Simulation summary

We ran r2SCAN+rVV10 on As1 Ba1 Mg1 Sb1 Sr1 (Cmc2$_{1}$) (at 300 K) and found that its 50% thermal conductivity accumulation frequency is 39 cm-1 and its 90% thermal conductivity accumulation frequency is 95 cm-1. We ran DFT (r2SCAN) on P4 Ru1 Si4 (P1) (at 300 K) and found that its 50% thermal conductivity accumulation frequency is 94 cm-1 and its 90% thermal conductivity accumulation frequency is 179 cm-1.